Simulation summary

r2SCAN gives ZrFe3Ge2 (space group P6_3/mmc) a magnetization M of 0.00 μ_B/atom.
r2SCAN predicts that MnFeCrSe4 (space group P4122) has a magnetization M of 0.43 μ_B/atom.
r2SCAN gives HfCrAl (space group Imma) a magnetization M of 0.00 μ_B/atom.
r2SCAN predicts that Nb2WO8 (space group Pmmn) has a magnetization M of 0.00 μ_B/atom.
HSE06 gives a (110)-oriented FeCoNi3 surface (space group I4mm) (d_slab = 3.5 Å) (remark: doubtful: the cells may be in different spin or electronic states, so their differences needn't come from the stated change) a magnetization M of 1.60 μ_B/atom.
r2SCAN predicts that Ag2GeS3 (space group Cmc2_1) has a magnetization M of 0.00 μ_B/atom.
SOGGA11 gives Sc3FeO (space group Pm-3m) (-0.5% biaxial strain in the (111) plane) a magnetization M of 0.22 μ_B/atom.
r²SCAN+U predicts that Co2Mn5O8 (space group P2_1) has a magnetization M of 0.47 μ_B/atom.